{"compound": "SrAuSb", "space_group": "P-6m2, No. 187", "method": "PBEsol with the coupling to phonons", "electronic heat capacity coefficient γel [mJ/(mol K²)]": 2.71}
{"compound": "LiZnSi", "space_group": "F-43m", "method": "PBEsol with the coupling to phonons", "electronic heat capacity coefficient γel [mJ/(mol K²)]": 3.90}
{"compound": "1T-TiSe2", "method": "PBEsol with the coupling to phonons", "electronic heat capacity coefficient γel [mJ/(mol K²)]": 3.48}
{"compound": "L12 Mg3In", "space_group": "Pm-3m, No. 221", "method": "PBEsol with the coupling to phonons", "electronic heat capacity coefficient γel [mJ/(mol K²)]": 5.28}
{"compound": "YAlC", "space_group": "Cmcm", "method": "PBEsol with the coupling to phonons", "electronic heat capacity coefficient γel [mJ/(mol K²)]": 1.13}
{"compound": "TaBeB", "space_group": "P-6m2", "method": "PBEsol with the coupling to phonons", "electronic heat capacity coefficient γel [mJ/(mol K²)]": 0.39}
{"compound": "Lu2NiPd", "space_group": "P4/mmm", "method": "PBEsol with the coupling to phonons", "electronic heat capacity coefficient γel [mJ/(mol K²)]": 7.08}
{"compound": "Li3Cu", "space_group": "Pm-3m, No. 221", "method": "PBEsol with the coupling to phonons", "electronic heat capacity coefficient γel [mJ/(mol K²)]": 4.89}
{"compound": "Hf3PdH2", "space_group": "Pmmm", "method": "PBEsol with the coupling to phonons", "electronic heat capacity coefficient γel [mJ/(mol K²)]": 15.45}
{"compound": "AcPd", "space_group": "Cmcm, No. 63", "method": "PBEsol with the coupling to phonons", "electronic heat capacity coefficient γel [mJ/(mol K²)]": 3.87}
{"compound": "Ba2CuZn", "space_group": "R3m, No. 160", "method": "PBEsol with the coupling to phonons", "electronic heat capacity coefficient γel [mJ/(mol K²)]": 11.17}
{"compound": "Ti2NbC3", "space_group": "P63/mmc", "method": "PBEsol with the coupling to phonons", "electronic heat capacity coefficient γel [mJ/(mol K²)]": 10.92}
{"compound": "Sr2GaAlSi2", "space_group": "Pmm2, No. 25", "method": "PBEsol with the coupling to phonons", "electronic heat capacity coefficient γel [mJ/(mol K²)]": 11.62}
{"compound": "Li5H", "space_group": "R-3m, No. 166", "method": "PBEsol with the coupling to phonons", "electronic heat capacity coefficient γel [mJ/(mol K²)]": 8.49}
{"compound": "CaCuIn2", "space_group": "Cmcm, No. 63", "method": "PBEsol with the coupling to phonons", "electronic heat capacity coefficient γel [mJ/(mol K²)]": 3.69}
{"compound": "Zr2Ga", "space_group": "I4/mcm, No. 140", "method": "PBEsol with the coupling to phonons", "electronic heat capacity coefficient γel [mJ/(mol K²)]": 9.22}
{"compound": "KCd2", "space_group": "Imma, No. 74", "method": "PBEsol with the coupling to phonons", "electronic heat capacity coefficient γel [mJ/(mol K²)]": 6.05}
{"compound": "MgRh2Tl", "space_group": "Fm-3m", "method": "PBEsol with the coupling to phonons", "electronic heat capacity coefficient γel [mJ/(mol K²)]": 3.91}
{"compound": "LuRu2Si2", "space_group": "I4/mmm, No. 139", "method": "PBEsol with the coupling to phonons", "electronic heat capacity coefficient γel [mJ/(mol K²)]": 6.94}
{"compound": "CaSnH", "space_group": "P4/nmm, No. 129", "method": "PBEsol with the coupling to phonons", "electronic heat capacity coefficient γel [mJ/(mol K²)]": 1.69}
{"compound": "Ti6AuIn", "space_group": "Pm-3", "method": "PBEsol with the coupling to phonons", "electronic heat capacity coefficient γel [mJ/(mol K²)]": 37.10}
{"compound": "RhTe2", "space_group": "Pnnm", "method": "PBEsol with the coupling to phonons", "electronic heat capacity coefficient γel [mJ/(mol K²)]": 9.45}
{"compound": "MoReRh2", "space_group": "P4/mmm, No. 123", "method": "PBEsol with the coupling to phonons", "electronic heat capacity coefficient γel [mJ/(mol K²)]": 12.93}
{"compound": "hcp TcH", "method": "PBEsol with the coupling to phonons", "electronic heat capacity coefficient γel [mJ/(mol K²)]": 2.21}